Simulation summary

According to PET-OMat-S (machine-learned potential), Y5Ti3N8 in R-3m (+1.6% uniaxial strain along [1-100], other dimensions held) has an energy relative to the unstrained structure of 3.288 meV per atom and a uniaxial stress (+ tensile, − compressive) of 5.215 GPa.

According to SevenNet-0 (machine-learned potential), HfVMo₂N₄ (hafnium vanadium molybdenum nitride) in P3m1 (+1% (0001) biaxial strain) has an energy relative to the unstrained structure of 3.154 meV per atom and a mean in-plane stress (negative in compression) of 4.821 GPa.

According to PET-MAD-S 1.6 (machine-learned potential), IrIn₆ intermetallic in P4/mmm (+3% (110) biaxial strain) has an energy relative to the unstrained structure of 8.472 meV per atom and a mean in-plane stress (negative in compression) of 1.722 GPa.

At the MEAM (force field) level, Pt₇Cu intermetallic in Fm3̄m (+2% (001) biaxial strain) shows an energy relative to the unstrained structure of 7.500 meV per atom and a mean in-plane stress (negative in compression) of 3.855 GPa.

At the r2SCAN level, chalcopyrite magnesium silicon nitride (+1.5% strain applied along the [110] axis) shows an energy relative to the unstrained structure of 1.462 meV per atom and a uniaxial stress (+ tensile, − compressive) of 3.019 GPa.

According to r2SCAN, ScBN2 in C2/m (-1% uniaxial strain along [100]) has an energy relative to the unstrained structure of 1.061 meV per atom and a uniaxial stress (+ tensile, − compressive) of -3.683 GPa.

At the PBEsol level, MgCd₂S₂Se in I4̄m2 (+2.4% (001) biaxial strain) shows an energy relative to the unstrained structure of 3.626 meV per atom and a mean in-plane stress (negative in compression) of 0.982 GPa.

According to rigid-ion Morse (force field), alpha-strontium metasilicate in C2/c (biaxially strained by +3.6% in the (001) plane, cell otherwise fixed) has an energy relative to the unstrained structure of 12.95 meV per atom and a mean in-plane stress (negative in compression) of 3.390 GPa.